Calculated properties

orthorhombic RbCaZrF7 [Cmcm] / r²SCAN / modulus of the calcium nuclear quadrupole coupling e²Qq/h: 1.54 MHz / highest ν_NQR(Ca): 0.308 MHz / V_zz at the Zr nucleus: -2.52 ×10²¹ V/m² / asymmetry parameter η of the Zr EFG tensor: 0.63 / modulus of the zirconium nuclear quadrupole coupling e²Qq/h: 10.7 MHz / highest ν_NQR(Zr): 3.01 MHz
MnIn2F8 [C2/m] / r2SCAN+U / modulus of the indium nuclear quadrupole coupling e²Qq/h: 164 MHz / highest ν_NQR(In): 27.1 MHz
monoclinic Ca2CuRhO6 [P2_1/c] / r²SCAN / modulus of the copper nuclear quadrupole coupling e²Qq/h: 4.40 MHz / highest ν_NQR(Cu): 2.26 MHz / V_zz at the Rh nucleus: 5.33 ×10²¹ V/m² / asymmetry parameter η of the Rh EFG tensor: 0.32
rhombohedral CsTl2LaI6 [R3] / r2SCAN+rVV10 / modulus of the lanthanum nuclear quadrupole coupling e²Qq/h: 10.3 MHz / highest ν_NQR(La): 2.20 MHz
Sr2NpMoO6 [P21/c] / r2SCAN+U / modulus of the molybdenum nuclear quadrupole coupling e²Qq/h: 0.272 MHz / highest ν_NQR(Mo): 0.074 MHz
monoclinic Sr2Zn(BO3)2 [C2/m] / r²SCAN / modulus of the zinc nuclear quadrupole coupling e²Qq/h: 19.3 MHz / highest ν_NQR(Zn): 5.71 MHz / V_zz at the B nucleus: 2.67 ×10²¹ V/m² / asymmetry parameter η of the B EFG tensor: 0.09 / modulus of the boron nuclear quadrupole coupling e²Qq/h: 2.62 MHz / highest ν_NQR(B): 1.31 MHz
orthorhombic KZnAuTe2 [Cmme] / r2SCAN+rVV10 / modulus of the zinc nuclear quadrupole coupling e²Qq/h: 3.09 MHz / highest ν_NQR(Zn): 0.918 MHz / V_zz at the Te nucleus: 17.4 ×10²¹ V/m² / asymmetry parameter η of the Te EFG tensor: 0.72
orthorhombic MnFe14Ge [Cmmm] / r²SCAN / modulus of the germanium nuclear quadrupole coupling e²Qq/h: 8.04 MHz / highest ν_NQR(Ge): 1.34 MHz
SrPtZn2 [Pnma] / r²SCAN / modulus of the zinc nuclear quadrupole coupling e²Qq/h: 29.8 MHz / highest ν_NQR(Zn): 8.59 MHz
orthorhombic SrRuIn4 [Cmcm] / r²SCAN / modulus of the ruthenium nuclear quadrupole coupling e²Qq/h: 37.0 MHz / highest ν_NQR(Ru): 10.7 MHz
orthorhombic Sc5CoBi2 [Pbam] / r²SCAN / modulus of the bismuth nuclear quadrupole coupling e²Qq/h: 113 MHz / highest ν_NQR(Bi): 18.5 MHz
hexagonal CuCr2O4H [P-6m2] / r2SCAN+U / modulus of the chromium nuclear quadrupole coupling e²Qq/h: 5.17 MHz / highest ν_NQR(Cr): 2.63 MHz / V_zz at the H nucleus: 0.44 ×10²¹ V/m² / asymmetry parameter η of the H EFG tensor: 0.01 / modulus of the hydrogen nuclear quadrupole coupling e²Qq/h: 0.031 MHz / highest ν_NQR(H): 0.023 MHz
orthorhombic SrNiPtAl5 [Imm2] / r²SCAN / modulus of the nickel nuclear quadrupole coupling e²Qq/h: 4.75 MHz / highest ν_NQR(Ni): 2.65 MHz
tetragonal Ta2CuZn [P4mm] / r²SCAN / modulus of the zinc nuclear quadrupole coupling e²Qq/h: 5.92 MHz / highest ν_NQR(Zn): 1.78 MHz
tetragonal Ca2Pd5Au2In [P4/mbm] / r²SCAN / modulus of the indium nuclear quadrupole coupling e²Qq/h: 214 MHz / highest ν_NQR(In): 35.7 MHz
TiIn [P4/mmm] / r²SCAN / modulus of the indium nuclear quadrupole coupling e²Qq/h: 244 MHz / highest ν_NQR(In): 40.4 MHz
tetragonal LaAsTe [P4/nmm] / r2SCAN+rVV10 / modulus of the arsenic nuclear quadrupole coupling e²Qq/h: 263 MHz / highest ν_NQR(As): 131 MHz / V_zz at the Te nucleus: 8.99 ×10²¹ V/m² / asymmetry parameter η of the Te EFG tensor: 0.00
orthorhombic MgCu8Zn2 [Immm] / r²SCAN / modulus of the zinc nuclear quadrupole coupling e²Qq/h: 12.1 MHz / highest ν_NQR(Zn): 3.51 MHz
monoclinic Pd8Al2Bi [Cm] / r²SCAN / modulus of the bismuth nuclear quadrupole coupling e²Qq/h: 79.8 MHz / highest ν_NQR(Bi): 12.6 MHz
rhombohedral BaMn3(BO3)4 [R32] / r2SCAN+U / modulus of the manganese nuclear quadrupole coupling e²Qq/h: 53.1 MHz / highest ν_NQR(Mn): 15.9 MHz
monoclinic K2LiScCl6 [P2_1/c] / r2SCAN+rVV10 / modulus of the lithium nuclear quadrupole coupling e²Qq/h: 0.0070 MHz / highest ν_NQR(Li): 0.0036 MHz / V_zz at the Sc nucleus: 0.13 ×10²¹ V/m² / asymmetry parameter η of the Sc EFG tensor: 0.91 / modulus of the scandium nuclear quadrupole coupling e²Qq/h: 0.693 MHz / highest ν_NQR(Sc): 0.135 MHz
tetragonal SrCuAgSb2 [I-4m2] / r2SCAN+rVV10 / modulus of the antimony nuclear quadrupole coupling e²Qq/h: 350 MHz / highest ν_NQR(Sb): 105 MHz
hexagonal Hf3Zr3FeSn2 [P-62m] / r²SCAN / modulus of the zirconium nuclear quadrupole coupling e²Qq/h: 26.4 MHz / highest ν_NQR(Zr): 7.43 MHz / V_zz at the Fe nucleus: 6.28 ×10²¹ V/m² / asymmetry parameter η of the Fe EFG tensor: 0.38 / V_zz at the Sn nucleus: 13.2 ×10²¹ V/m² / asymmetry parameter η of the Sn EFG tensor: 0.06
orthorhombic CaCeCuSe3 [Cmcm] / r2SCAN+rVV10 / modulus of the copper nuclear quadrupole coupling e²Qq/h: 5.30 MHz / highest ν_NQR(Cu): 2.87 MHz
orthorhombic La2Rh5Ge4 [Fmmm] / r²SCAN / modulus of the germanium nuclear quadrupole coupling e²Qq/h: 48.5 MHz / highest ν_NQR(Ge): 7.76 MHz
triclinic C14H10ClN3O3S [P-1] / r2SCAN+rVV10 / modulus of the chlorine nuclear quadrupole coupling e²Qq/h: 70.1 MHz / highest ν_NQR(Cl): 35.2 MHz
Sc2MgFeC [P4/mmm] / r²SCAN / modulus of the magnesium nuclear quadrupole coupling e²Qq/h: 3.58 MHz / highest ν_NQR(Mg): 1.07 MHz / V_zz at the Fe nucleus: -8.41 ×10²¹ V/m² / asymmetry parameter η of the Fe EFG tensor: 0.00 / V_zz at the C nucleus: -1.84 ×10²¹ V/m² / asymmetry parameter η of the C EFG tensor: 0.00
monoclinic C10H16BrCuN4S2 [C2/c] / r2SCAN+rVV10 / modulus of the sulfur nuclear quadrupole coupling e²Qq/h: 37.0 MHz / highest ν_NQR(S): 19.3 MHz / V_zz at the Br nucleus: 16.6 ×10²¹ V/m² / asymmetry parameter η of the Br EFG tensor: 0.23 / modulus of the bromine nuclear quadrupole coupling e²Qq/h: 124 MHz / highest ν_NQR(Br): 62.6 MHz
orthorhombic BaZnOSe [Cmcm] / r²SCAN / modulus of the zinc nuclear quadrupole coupling e²Qq/h: 4.25 MHz / highest ν_NQR(Zn): 1.13 MHz / V_zz at the O nucleus: 7.10 ×10²¹ V/m² / asymmetry parameter η of the O EFG tensor: 0.03 / modulus of the oxygen nuclear quadrupole coupling e²Qq/h: 4.40 MHz / highest ν_NQR(O): 1.32 MHz
ZrIr4Zn2Ga [P4/mmm] / r²SCAN / modulus of the gallium nuclear quadrupole coupling e²Qq/h: 0.552 MHz / highest ν_NQR(Ga): 0.276 MHz
tetragonal Zr2Ti5NbCo2 [P4/mbm] / r²SCAN / modulus of the niobium nuclear quadrupole coupling e²Qq/h: 63.9 MHz / highest ν_NQR(Nb): 10.6 MHz / V_zz at the Co nucleus: 6.66 ×10²¹ V/m² / asymmetry parameter η of the Co EFG tensor: 0.29 / modulus of the cobalt nuclear quadrupole coupling e²Qq/h: 67.7 MHz / highest ν_NQR(Co): 14.4 MHz
monoclinic CaAu8In2 [C2/m] / r²SCAN / modulus of the indium nuclear quadrupole coupling e²Qq/h: 90.9 MHz / highest ν_NQR(In): 14.3 MHz